Compound & Symmetry & Case & Theory & Remark & Result \\
\hline
Ga2SbAs & I-42d & As on Ga's site & r²SCAN+rVV10 with HSE06 band edges & - & transition level ε(+1/+2) measured from the VBM 0.11 eV; transition level ε(+1/+2) measured down from the CBM 0.96 eV; transition level ε(0/+1) measured from the VBM 0.48 eV; transition level ε(0/+1) measured down from the CBM 0.59 eV \\
InAlSb2 & P-4m2, No. 115 & Si substituting for Al & r²SCAN+rVV10 with HSE06 band edges & - & transition level ε(0/+1) measured from the VBM 1.05 eV; transition level ε(0/+1) measured down from the CBM 0.21 eV \\
HfZrO4 & Pc, No. 7 & defect pair of Al substituting for Hf and La substituting for Hf, ordered alloy structure & PBE0 & the host may rearrange around Al_Hf–La_Hf(+1); the host may rearrange around Al_Hf–La_Hf(0) & transition level ε(0/+1) measured from the VBM 0.83 eV \\
CdInAsS & R3m, No. 160 & Cd vacancy & DFT-HSE06 & further charges may be stable & transition level ε(-2/-1) measured from the VBM 0.48 eV; transition level ε(-2/-1) measured down from the CBM 0.44 eV \\
Mg5Se4S & Immm, No. 71 & N substituting for Se, 4j site at (0.5, 0, 0.3) & DFT-HSE06 & further charges may be stable & transition level ε(-1/0) measured from the VBM 0.03 eV; transition level ε(-1/0) measured down from the CBM 2.67 eV \\
Sr3B6O11F2 & P21, No. 4 & F on the O site, Wyckoff site 2a, x = 0.31, y = 0.02, z = 0.69 & DD-RSH-CAM & - & transition level ε(-1/+1) measured from the VBM 7.13 eV; transition level ε(-1/+1) measured down from the CBM 2.69 eV \\
rhombohedral Bi2Te3 & - & Pb substituting for Bi & DFT-HSE06 & - & transition level ε(-1/0) measured from the VBM 0.00 eV; transition level ε(-1/0) measured down from the CBM 0.87 eV \\
H-type La2Si2O7 & - & La vacancy, 2i site at (0.24, 0.72, 0.35) & r²SCAN with HSE06 band edges & further charges may be stable & transition level ε(-3/-2) measured from the VBM 2.10 eV; transition level ε(-3/-2) measured down from the CBM 4.74 eV \\